{"formula": "GaMg2AgS4", "sg": "#121", "xc": "G0W0 with spin-orbit coupling", "calculated energy band gap [eV]": 3.71}
{"formula": "Ba3B2Ti3O12", "sg": "#189", "xc": "LDA", "calculated energy band gap [eV]": 2.16}
{"formula": "ZnGeS2", "sg": "#160", "xc": "r²SCAN+rVV10", "calculated energy band gap [eV]": 1.40}
{"formula": "RbRhH4", "sg": "P-1", "xc": "HSE06", "calculated energy band gap [eV]": 2.40}
{"formula": "AgAsSe2", "sg": "P4mm", "xc": "r²SCAN", "calculated energy band gap [eV]": 0.00, "measured": "AgAsSe2 (rocksalt (B1), Fm-3m): band gap = 0.9 eV"}
{"formula": "YTi0.25Fe0.75O3", "sg": "Pnma", "case": "random alloy", "xc": "HSE06", "calculated energy band gap [eV]": 1.57}
{"formula": "FeRh4Zn2Si", "sg": "P4/mmm", "xc": "HSE06", "calculated energy band gap [eV]": 0.00}
{"formula": "Sr4Se3S", "sg": "#13", "xc": "HSE06", "calculated energy band gap [eV]": 3.12}
{"formula": "FeSbTe", "sg": "P21/c", "xc": "TASK", "calculated energy band gap [eV]": 0.62}
{"formula": "Ba3In2(PO4)4", "sg": "P21/c", "xc": "HSE06", "calculated energy band gap [eV]": 5.89}
{"formula": "Pb4CdSe5", "sg": "#139", "xc": "HSE06", "calculated energy band gap [eV]": 0.83}
{"formula": "AuPdPtTi", "sg": "#119", "case": "(100) surface, 3.9 Å slab", "xc": "r²SCAN", "calculated energy band gap [eV]": 0.00}
{"formula": "HgPbCs2F6", "sg": "#225", "xc": "HSE06", "calculated energy band gap [eV]": 3.50}
{"formula": "Th3P4-type La3Te4", "xc": "HSE06", "calculated energy band gap [eV]": 0.00}
{"formula": "TlAlSn2F8", "sg": "P-1", "xc": "HSE06", "calculated energy band gap [eV]": 4.25}
{"formula": "PtK2S2", "sg": "#71", "case": "(010) biaxial strain, ε = +3%", "xc": "GGA-PBEsol", "calculated energy band gap [eV]": 1.10}
{"formula": "CoCuBi2O6", "sg": "#11", "xc": "HSE06+D3", "calculated energy band gap [eV]": 1.49}
{"formula": "NpRb3Cl7", "sg": "#8", "xc": "HSE06", "calculated energy band gap [eV]": 2.96}
{"formula": "CrHf4C2Te", "sg": "#187", "xc": "rMS-RPBEl", "calculated energy band gap [eV]": 0.00}
{"formula": "UTl2S3", "sg": "#11", "xc": "HSE06", "calculated energy band gap [eV]": 2.09}
{"formula": "ScYO3", "sg": "#74", "xc": "HSE06", "calculated energy band gap [eV]": 5.22, "measured": "ScYO3 (phase not stated): band gap = 5.8 eV (film, co-sputtered on Ge)"}
{"formula": "RuCuCe2Si2", "sg": "#115", "case": "(001) biaxial strain, ε = -1.5%", "xc": "GGA-PBEsol", "calculated energy band gap [eV]": 0.00}
{"formula": "VS2", "sg": "#119", "xc": "HSE06", "calculated energy band gap [eV]": 0.31}
{"formula": "RbBiBe2Cl8", "sg": "R-3", "xc": "r²SCAN+rVV10", "calculated energy band gap [eV]": 3.83}
{"formula": "K2MoF5", "sg": "P4/mmm", "xc": "evGW0@r²SCAN", "remark": "not the ground state", "calculated energy band gap [eV]": 5.35}
{"formula": "Sc3MnAl3Si2", "sg": "P-62m", "xc": "r²SCAN", "calculated energy band gap [eV]": 0.00}
{"formula": "ReW7AuMg23O48", "sg": "#1", "xc": "r²SCANh", "calculated energy band gap [eV]": 2.18}
{"formula": "C28H16N2", "sg": "#15", "xc": "RS-DDH", "calculated energy band gap [eV]": 2.89}
{"formula": "VKCl6", "sg": "#148", "xc": "GGA-PBEsol", "calculated energy band gap [eV]": 0.91}
{"formula": "IrFeYSi2", "sg": "#119", "case": "(001) in-plane biaxial strain of +2%, no out-of-plane cell relaxation", "xc": "HISS+SOC", "calculated energy band gap [eV]": 0.00}
{"formula": "SnAl3IrY3Ge", "sg": "#174", "case": "+1.5% strain applied along the [11-20] axis", "xc": "HSE06", "calculated energy band gap [eV]": 0.00}
{"formula": "AlTi3N2 MAX phase", "xc": "r²SCAN+D3(BJ)", "calculated energy band gap [eV]": 0.00}